Calculated properties

Q: What does r²SCAN+rVV10 give for a-Si₂₆C₄₅H₂₉ (at.%, mass density 1.862 g cm⁻³) (remark: a learned potential made the glass)?
A: The modulus of elasticity is 111.196 GPa, the mean bond length ⟨d⟩ is 1.847 Å, the energy of formation from the elements is 0.144 eV per atom and the hydrostatic pressure is -2.160 GPa.